We ran DFT (PBEsol) on a (10-10)-oriented surface of BaCu4As2 [R-3m] (6.0 Å thick) and found that its surface energy is 0.90 J/m2.

When a (12-1)-oriented surface of La4Cr4O11 [Pm] is calculated with r²SCAN+U (remark: may be polar), the surface energy is 1.37 J/m2.

When the (210) surface of Ta3Nb [Fm-3m] is calculated with r²SCAN+rVV10, the surface energy is 2.95 J/m2.

We ran DFT (r2SCAN) on the (001) surface of K6Ti2O7 [P21/c] (ending in O over K and TiO) and found that its surface energy is 0.52 J/m2.

When the (131) surface of Sc6SiS5 [C2/m] (ending in Sc6SiS5 over Sc6SiS5) is calculated with DFT (r2SCAN), the surface energy is 0.69 J/m2.

When a (131)-oriented surface of SrLu2O4 (strontium lutetium oxide) [Cmcm] is calculated with DFT (r2SCAN), the surface energy is 1.19 J/m2.

We ran r²SCAN+rVV10 on a (110)-oriented surface of PbPr2S4 [I-42d] and found that its surface energy is 0.83 J/m2.

When the (410) surface of BaLu2O4 [Pnma] is calculated with r²SCAN+rVV10, the surface energy is 1.45 J/m2.

When the (103) surface of MgAlB4 [Immm] is calculated with DFT (r2SCAN), the surface energy is 2.02 J/m2.

When the (11-21) surface of TaMnFe3Ge [P63mc] is calculated with r²SCAN+rVV10, the surface energy is 2.68 J/m2.

When a (010)-oriented surface of InGa2P2Sb [Cm] (4.1 Å thick) is calculated with SCAN+rVV10 (remark: doubtful: it includes the strain energy of another functional's geometry), the surface energy is 0.61 J/m2.

When a (01-12)-oriented surface of SnP3 (tin triphosphide) [R-3m] (outermost layer a half layer of Sn, subsurface P) is calculated with DFT (r2SCAN), the surface energy is 0.56 J/m2.

We ran DFT (r2SCAN) on the (11-26) surface of Mn2Fe2Co [R-3m] and found that its surface energy is 2.11 J/m2.

We ran DFT (r2SCAN) on a (10-10)-oriented surface of Sc3Mg3Pt2 [P-62m] and found that its surface energy is 1.13 J/m2.

We ran DFT (r2SCAN) on a (11-2)-oriented surface of LaMoN3 [Cm] (remark: may be polar) and found that its surface energy is 1.22 J/m2.

We ran DFT (r2SCAN) on the (130) surface of pre-perovskite PbTiO3 [I4/m] and found that its surface energy is 0.50 J/m2.

We ran DFT (r2SCAN) on a (130)-oriented surface of RbCuHfS3 [Cmcm] and found that its surface energy is 0.44 J/m2.

When a (100)-oriented surface of TiCo2NiSi2 [Pmn21] (3.6 Å thick) is calculated with DFT (LDA) (remark: doubtful: it includes the strain energy of another functional's geometry), the surface energy is 2.30 J/m2.

When a (10-11)-oriented surface of Pb6UO12 [R3] is calculated with DFT (r2SCAN), the surface energy is 0.38 J/m2.

We ran DFT (r2SCAN) on a (100)-oriented surface of BaSnGeO5 [C2/c] (outermost layer O, subsurface O and BaSnGeO) and found that its surface energy is 0.49 J/m2.

When a (100)-oriented surface of OsSiAsP [Pnma] is calculated with DFT (r2SCAN), the surface energy is 1.50 J/m2.

We ran AM05 on a (11-20)-oriented surface of HgGa4As4S [R3m] (8.0 Å thick) (remark: doubtful: it includes the strain energy of another functional's geometry) and found that its surface energy is 0.53 J/m2.

When the (100) surface of RaTe [Fm-3m] is calculated with r²SCAN+rVV10, the surface energy is 0.36 J/m2.

When a (11-22)-oriented surface of SrAu4Zn [P-6m2] is calculated with DFT (r2SCAN), the surface energy is 0.81 J/m2.